Simulation summary

Crystal; Method; Remark; Result
I-42d silver indium selenide (110) with a P-4m2 InGaAs2 (112) [zincblende (110)] overlayer, coincidence cell 2; r²SCAN+rVV10 with HSE06 band edges; not checked against measurements; "valence band step from AgInSe2 to InGaAs2 0.56 eV; conduction band step from AgInSe2 to InGaAs2 0.24 eV"
P3_221 silica (10-10) with an I4/mmm barium orthoplumbate (110) overlayer; r²SCAN+rVV10 with HSE06 band edges; -; "valence band step from SiO2 to Ba2PbO4 1.20 eV; conduction band step from SiO2 to Ba2PbO4 -4.25 eV"
Fd-3m zinc gallate (110) with a P-4m2 InGaP2 (100) [zincblende (110)] overlayer, coincidence cell 2; r²SCAN+rVV10 with HSE06 band edges; -; "valence band step from ZnGa2O4 to InGaP2 2.57 eV; conduction band step from ZnGa2O4 to InGaP2 -0.0689 eV"
Pbcn bismuth vanadate (010) with a Fm-3m cesium tellurium chloride (100) overlayer; r²SCAN+rVV10 with HSE06 band edges; -; "valence band step from BiVO4 to Cs2TeCl6 1.39 eV; conduction band step from BiVO4 to Cs2TeCl6 1.02 eV"
F-43m gallium arsenide (100) with a Cmcm Sr3Sn2O7 (100) overlayer; r²SCAN+rVV10 with HSE06 band edges; -; "valence band step from GaAs to Sr3Sn2O7 -3.04 eV; conduction band step from GaAs to Sr3Sn2O7 -0.22 eV"
P-4m2 AlInP2 (100) [zincblende (110)] with an I-42d silver gallium selenide (110) overlayer, coincidence cell 2; r²SCAN+rVV10; this method missed its lab check; "valence band step from AlInP2 to AgGaSe2 0.16 eV; conduction band step from AlInP2 to AgGaSe2 -0.82 eV"
I4_1/amd titanium dioxide (101) with a Fm-3m argon (110) overlayer; r²SCAN+rVV10 with HSE06 band edges; -; "valence band step from TiO2 to Ar -2.69 eV; conduction band step from TiO2 to Ar 4.13 eV"
Pnma antimony selenide (101) with a P-43m copper tantalum sulfide (110) overlayer; r²SCAN+rVV10 with HSE06 band edges; -; "valence band step from Sb2Se3 to Cu3TaS4 0.147 eV; conduction band step from Sb2Se3 to Cu3TaS4 1.65 eV"
Fm-3m terbium nitride (100) with a Pm-3m strontium titanate (100) overlayer; r²SCAN+rVV10 with HSE06 band edges; 4f levels left out; "valence band step from TbN to SrTiO3 -1.87 eV; conduction band step from TbN to SrTiO3 0.735 eV"
P6_3/mmc indium monoselenide (0001) with a P4_2/nmc hafnium oxide (101) overlayer; r²SCAN+rVV10 with HSE06 band edges; -; "valence band step from InSe to HfO2 -2.16 eV; conduction band step from InSe to HfO2 3.03 eV"
R-3m CaCN2(01-12) on P-62m NaO(10-10); r²SCAN+rVV10 with HSE06 band edges; -; "valence band step from NaO to CaCN2 -0.229 eV; conduction band step from NaO to CaCN2 0.648 eV"
C2/c Ba2ZnO3 (001) with a F-43m beryllium selenide (110) overlayer; r²SCAN+rVV10 with HSE06 band edges; -; "valence band step from Ba2ZnO3 to BeSe 1.15 eV; conduction band step from Ba2ZnO3 to BeSe 0.0146 eV"
P6_3mc beryllium oxide (11-20) with a Cmce potassium peroxide (110) overlayer; r²SCAN+rVV10 with HSE06 band edges; -; "valence band step from BeO to KO 2.74 eV; conduction band step from BeO to KO -2.62 eV"
R-3m CuGaO2(01-12) on F-43m ScNiSb(100); r²SCAN+rVV10 with HSE06 band edges; -; "valence band step from ScNiSb to CuGaO2 -1.89 eV; conduction band step from ScNiSb to CuGaO2 0.19 eV"
P-4m2 AlInAs2 (100) [zincblende (110)] with a F-43m indium arsenide (110) overlayer, coincidence cell 3; r²SCAN+rVV10; this method missed its lab check; "valence band step from AlInAs2 to InAs 0.16 eV; conduction band step from AlInAs2 to InAs -0.94 eV"
P2_13 iron monosilicide (100) with a F-43m TiPtSn (100) overlayer, coincidence cell 2; r²SCAN+rVV10 with HSE06 band edges; -; "valence band step from FeSi to TiPtSn 0.371 eV; conduction band step from FeSi to TiPtSn 0.121 eV"